At the r2SCAN+rVV10 level, barium gold antimonide (Ba₄AuSb₂) [R-3m, rhombohedral] shows a conventional cell volume (hexagonal axes, Z = 3) of 831.0 Å³ and a volume per atom of 39.57 Å³.

At the r2SCAN+rVV10 level, the U-V-Mo-Tc compound U₈VMo₂Tc [P6mm, hexagonal] shows a conventional cell volume (12 atoms) of 209.3 Å³.

According to PET-OMAD-S (machine-learned potential), K₂SeSnTe [P2₁/m, monoclinic] has a conventional cell volume of 383.2 Å³ and a number of formula units Z of 2.

According to DFT-LDA, the Ba-Ti-Ir-Ga compound BaTiIrGa [F-43m, cubic] has a conventional cell volume of 296.7 Å³ and a number of formula units Z of 4.

According to r2SCAN meta-GGA, AlAsInP [Pmm2, orthorhombic] has a conventional cell volume of 96.74 Å³, a number of atoms in the cell of 4 and a volume per atom of 24.18 Å³.

At the HISS level, Li2PdIn [F-43m] shows a conventional cell volume (Z = 4) of 258.5 Å³ and a volume per atom of 16.16 Å³.

According to GGA-PBEsol, PbCrO4 [Cmmm] has a conventional cell volume of 140.3 Å³ and a number of formula units Z of 2.

At the PBE+rVV10L level, Cu shows a conventional cell volume of 47.28 Å³ and a number of atoms in the cell of 4.

According to HSE06 hybrid DFT, PuOF [P4/nmm] has a conventional cell volume of 90.99 Å³ and a number of atoms in the cell of 6.

According to PBE+D3(BJ), Al2TeSe [R3m] has a conventional cell volume (hexagonal axes) of 328.5 Å³ and a number of formula units Z of 3.

According to PET-OMat-S (machine-learned potential), Ba₃MnO₆Sb₂ [P-3m1, trigonal] has a conventional cell volume of 219.8 Å³, a number of formula units Z of 1 and a volume per atom of 18.32 Å³.

At the DFT-LDA level, scandium aluminum nitride (Sc₅AlN₆) [P31m, trigonal] shows a conventional cell volume of 147.8 Å³ and a number of atoms in the cell of 12.

According to optB86b-vdW, hcp Ho has a conventional cell volume of 60.08 Å³, a number of atoms in the cell of 2 and a volume per atom of 30.04 Å³.

According to AM05, Ge₂O₆SnTi [P4/mmm, tetragonal] has a conventional cell volume of 121.9 Å³ and a number of atoms in the cell of 10.

According to HSE06 hybrid DFT, FeB-type GeZr has a conventional cell volume (8 atoms) of 148.9 Å³.

At the vdW-DF-cx level, the Ba-Zr-Rh-Al compound BaZrRhAl [F-43m, cubic] shows a conventional cell volume of 325.6 Å³ and a number of atoms in the cell of 16.

According to r2SCAN meta-GGA, the Mn-Ni compound MnNi₅ [Cm, monoclinic] has a conventional cell volume (12 atoms) of 132.6 Å³ and a volume per atom of 11.05 Å³.

At the HSE06 hybrid DFT level, CuBC4N4 [P-43m] shows a conventional cell volume (10 atoms) of 161.1 Å³.

At the rev-vdW-DF2 level, ZrNb2ReS8 [P3m1] shows a conventional cell volume (12 atoms) of 234.8 Å³.

At the r2SCAN+rVV10 level, Cu₄I₂O [P-1, triclinic] shows a conventional cell volume of 294.1 Å³ and a number of atoms in the cell of 14.

According to r2SCAN meta-GGA, scandium germanide (Sc₅Ge₂) [Pnma, orthorhombic] has a conventional cell volume (Z = 8) of 1224 Å³ and a volume per atom of 21.85 Å³.

At the r2SCAN meta-GGA level, Ag₂GeTe₄Zn [I-42m, tetragonal] shows a conventional cell volume (16 atoms) of 489.9 Å³.

At the GGA-PBE level, OSeTa [Cmmm, orthorhombic] shows a conventional cell volume of 201.9 Å³ and a number of atoms in the cell of 12.

At the r2SCAN meta-GGA level, gold zinc germanide (Au₅Zn₄Ge) [P4/mmm, tetragonal] shows a conventional cell volume of 161.5 Å³, a number of formula units Z of 1 and a volume per atom of 16.15 Å³.

At the MACE-MPA-0 (machine-learned potential) level, Y2Sc3N5 [C2/m] shows a conventional cell volume of 258.2 Å³ and a number of atoms in the cell of 20.

According to PET-OMat-S (machine-learned potential), the Ca-Ti-In compound CaTi₂In₄ [I4/mmm, tetragonal] has a conventional cell volume (Z = 2) of 315.1 Å³.

At the r2SCAN meta-GGA level, Ca₈F₁₂O₄₀Si₁₉ [P1, triclinic] shows a conventional cell volume (Z = 1) of 1091 Å³.

According to GGA-PBE, Zr3Mn8Zn [Cm] has a conventional cell volume (Z = 2) of 333.1 Å³.

At the r2SCAN meta-GGA level, the Sr-Th-Rh compound SrThRh₂ [Pmmn, orthorhombic] shows a conventional cell volume (Z = 2) of 198.6 Å³ and a volume per atom of 24.83 Å³.

At the r2SCAN+rVV10 level, NaCu2TaS4 [P-42m] shows a conventional cell volume of 189.0 Å³ and a number of formula units Z of 1.

At the HSE06 hybrid DFT level, AgZn2RhO4 [P-3m1] shows a conventional cell volume of 98.88 Å³ and a number of atoms in the cell of 8.

According to PET-OMat-S (machine-learned potential), the Na-Li-Ca-Bi compound Na₂Li₂CaBi₂ [R-3m, rhombohedral] has a conventional cell volume (hexagonal axes, 21 atoms) of 569.5 Å³.